Simulation summary

Task: estimate the r2SCAN result for Sr3BiO6 [R-3].
Answer: log moment slope with log volume 0.16 and hydrostatic bulk modulus 80.1 GPa

Q: What does r2SCAN+rVV10 shifted to the HSE06 gap give for HgCsIBr₂ [P2₁/m]?
A: The refractive index at 589 nm (along b) is 1.88, the refractive index at 589 nm (at 5° from c) is 2.10 and the refractive index at 589 nm (nearly perpendicular to the bc plane) is 2.29.

Q: What does r2SCAN give for C-type Tm₂Si₂O₇ (remark: 4f levels left out)?
A: The theoretical least direct gap is 5.49 eV.

Q: What does r2SCAN give for CsBeMnS₃ (cesium beryllium manganese sulfide) [Cmcm]?
A: The energy above hull is 40 meV/atom, the cohesive energy is 3.94 eV/atom and the density is 3.58 g/cm³.